DFT results

1. SnCdAg2Se4 (Pm, #6): r2SCAN+rVV10 net moment 0.00 μB per formula unit
2. Ba10O26P6 (P-1, #2): PBE0 net moment 0.00 μB per formula unit
3. Pb3CsO6 (Cmcm, #63): r²SCAN net moment 0.00 μB per formula unit
4. IrPdLaO6 (P-31c, #163): r²SCAN net moment 0.00 μB per formula unit
5. RuCu3F7 (Cm, #8): HSE06 (remark: another spin order may be lower) net moment 2.00 μB per formula unit
6. Li6SbTe2 (P-3m1, #164): r2SCAN+D4 net moment 0.26 μB per formula unit
7. Os3GaAlSi3 (P-1): r²SCAN net moment 0.00 μB per formula unit
8. AlMn (Pm-3m, #221): LDA (remark: not the ground state) net moment 0.00 μB per formula unit
9. RhFe2Mn (F-43m, #216): r²SCAN net moment 10.33 μB per formula unit
10. Rh2SiP (P21/m, #11): r²SCAN net moment 0.00 μB per formula unit
11. MgMn7 (Im-3m): r²SCAN net moment 4.2 μB per formula unit
12. sapphire (Al2O3): PBE0 net moment 0.00 μB per formula unit
13. Heusler MnNi2Sb (Fm-3m): WC net moment 3.99 μB per formula unit
14. troilite (FeS) (P-62c, #190): r²SCAN (remark: the magnetic order is undecided) net moment 0.00 μB per formula unit
15. NiScAs (F-43m, #216): r²SCAN net moment 0.00 μB per formula unit
16. Be3Os (Fm-3m, #225): r²SCAN net moment 0.00 μB per formula unit
17. pyrite-type RhSe2 (Pa-3, #205): optB86b-vdW net moment 0.00 μB per formula unit
18. Ti3GeO8 (C222, #21): HSE06 net moment 0.00 μB per formula unit
19. Lu3GeNb3WO16 (P1, #1): r2SCANh net moment 0.00 μB per formula unit
20. Na6Zn4O8 (P-1, #2): r2SCAN+rVV10 net moment 0.00 μB per formula unit
21. CuNiCo (P3m1, #156): PBE (remark: other calculations of this phase find no net moment) net moment 2.19 μB per formula unit
22. Mo3Mn4O13 (I-42m, #121): PBE net moment 0.00 μB per formula unit
23. FeSbO4 (Pnc2, #30): r2SCAN+U net moment 0.00 μB per formula unit
24. Mn3Fe6CoNi5 (Cm): r²SCAN (remark: another spin order may be lower) net moment 32.39 μB per formula unit